Simulation summary

Within HSE06, the (La(Hf) + La(Hf)) complex in HfSiO4 [I41/amd, no. 141] (remark: shallow levels aren't counted) is found to have a highest stable q of 1 e and a minimum stable charge of -2 e. Within HSE06, the (H(i) + Na(Ca)) complex in fluorite CaF2 (remark: shallow levels aren't counted) is found to have a highest stable q of 1 e and a minimum stable charge of -2 e.